Calculated properties

compound & space group & method & result \\
\hline
ordered Ba0.125Ca0.375Sr0.5Cd & R3m & DFT (r2SCAN) & conventional cell volume (hexagonal axes, 48 atoms) 1755 Å³ \\
Fe2CoPd & P4mm & DFT (PBEsol) & unit-cell volume 144.9 Å³; number of atoms in the cell 12 \\